According to GGA-PBEsol, Y2Sc2InN5 [Immm] has a wavenumber of the lowest-lying optical phonon at the Brillouin zone centre (negative if imaginary) of 84.97 cm⁻¹.
According to r2SCAN meta-GGA, Au4InSi [P-1] has an average Bader volume of Au of 21.8 Å^3, an average Bader volume of In of 18.1 Å^3 and an average Bader volume of Si of 12.3 Å^3.
According to r2SCAN+SOC, holes in ZnGaPS [R3m] has a highest power factor normalised by the relaxation time at 300 K of 9.4 ×10¹⁰ W/(m K² s), a highest power factor normalised by the relaxation time at 600 K of 31 ×10¹⁰ W/(m K² s) and a highest power factor normalised by the relaxation time at 900 K of 60 ×10¹⁰ W/(m K² s).
According to r2SCAN meta-GGA, Mn4SnSb3 [P-6m2] has a volume of 21.4 Å³ per atom.
According to r2SCAN meta-GGA, Ca3Ag3Sb2As [P-62m] (remark: metallic, and in good metals electrons carry most of the heat) has a B/G of 1.67, a P-wave velocity VP of 4.19 km s⁻¹, a transverse sound velocity of 2.42 km s⁻¹, an average speed of sound of 2.68 km s⁻¹, a T_Debye of 278 K and a glass limit of κ_lat of 0.61 W/(m·K).
According to r2SCAN+rVV10, Cs3SnGe2Cl9 [P-3m1] has a Bader partial charge averaged over Cs sites of 0.89 e, a Bader partial charge averaged over Sn sites of 1.35 e, a Bader partial charge averaged over Ge sites of 1.17 e and a Bader partial charge averaged over Cl sites of -0.71 e.
According to r2SCAN meta-GGA, Rb3KMg2Sn2 [Pm] has an electron m* (∥ b) of 0.22 m_0, an effective mass of electrons at an angle of 5° to [10−1] of 0.39 m_0 and an effective mass of electrons at an angle of 4° to [101] of 0.91 m_0.
According to r2SCAN meta-GGA, Np3ZrP4 [Cmmm] has an average Bader volume of Np of 20.8 Å^3, an average Bader volume of Zr of 14.6 Å^3 and an average Bader volume of P of 25.3 Å^3.
According to HSE06 hybrid DFT, Na6IrO6 [R-3] has a calculated min. direct gap of 2.40 eV.
At the r2SCAN meta-GGA level, BaPtCuGa [R3m] shows a Bader partial charge averaged over Ba sites of 1.26 e, a Bader partial charge averaged over Pt sites of -1.32 e, a Bader partial charge averaged over Cu sites of -0.19 e and a Bader partial charge averaged over Ga sites of 0.25 e.
According to r2SCAN meta-GGA, BABF [P-62c] has an energy above hull (E_hull) of 0.0 meV/atom, an atomization energy per atom of 6.21 eV atom⁻¹ and a calculated density of 4.47 g/cm³.
At the r2SCAN+rVV10 level, K3Ac3NpS8 [R-3m] shows a net spin moment of 0.00 μB per atom.
According to TM, the In5GaSb6 (1 0 0) surface [C2] (20.5 Å slab) (remark: doubtful: it includes the strain energy of another functional's geometry) has a surface energy γ of 0.46 J/m2.
At the r2SCAN+rVV10 with HSE06 band edges level, InGaP2(001) [zincblende (100)]/Cs2O(10-14) shows a VBM of the film relative to the substrate of -0.02 eV and a CBM of the film relative to the substrate of -0.50 eV.
At the r2SCAN+SOC level, electrons in LiBr·H2O [Cmcm] shows a highest power factor normalised by the relaxation time at 300 K of 2.6 ×10¹⁰ W/(m K² s), a highest power factor normalised by the relaxation time at 600 K of 7.2 ×10¹⁰ W/(m K² s) and a highest power factor normalised by the relaxation time at 900 K of 13 ×10¹⁰ W/(m K² s).
At the r2SCAN meta-GGA level, Ta2SiC [P6_3/mmc] shows a volume-normalized absorption cross section of a small nanosphere in water (400–700 nm) of 12 μm²/μm³ and a volume-normalized absorption cross section of a small nanosphere in water (700–1350 nm) of 4.7 μm²/μm³.
At the r2SCAN meta-GGA level, Y3Ir4Ge13 [Pm-3n] shows a 4p-projected electron count per Ge site in the occupied bands of 2.6 and a DOS-weighted average of E − EF over occupied Ge 4p states of -3.77 eV.
At the r2SCAN+U level, Cu2CoB2O6 [P21/c] shows a 2p-projected electron count per O site in the occupied bands of 5.1 and a mean energy of the filled oxygen 2p states measured from the valence band edge of -4.16 eV.
At the r2SCAN with HSE06's opening level, a-SiO2/largely crystalline HfO2 with a dipole layer of mixed oxide, 75% Ac plus 25% Pb (remark: a learned potential made the glass) shows a calculated slab band gap of 4.533 eV.
According to r2SCAN meta-GGA, FeNi6Pd [P-6m2] has a formation enthalpy of 0.01 eV atom⁻¹.
At the DD-RSH-CAM level, C14H16Cl2N2O6 [P-1] (under an applied pressure of 1 GPa) shows a calculated bandgap of 4.14 eV.
According to r2SCAN meta-GGA, SrMgCoGa2 [P4/mmm] (remark: doubtful) has a C44 of 18.48 GPa, a maximum phonon frequency at Γ (simulation cell) of 385.5 cm⁻¹, a maximum local spin moment of 0.910 μB, a VRH Poisson's ratio of 0.255, a longitudinal sound speed in the polycrystalline material of 4.740 km s⁻¹ and an aggregate shear-wave velocity VS of 2.717 km s⁻¹.
According to r2SCAN meta-GGA, sodium trisilicate [C2/c] has a splitting of the top two valence bands of 0.00 eV.
At the HSE06 hybrid DFT level, Si on B's site in BN [F-43m] shows a defect magnetic moment μ in the q = +1 state of 0 μB and a defect magnetic moment μ in the q = -1 state of 0 μB.